Simulation summary

Task: estimate the PBE result for monoclinic copper germanium sulphide.
Answer: unit cell volume 453.4 Å³ and number of atoms in the cell 24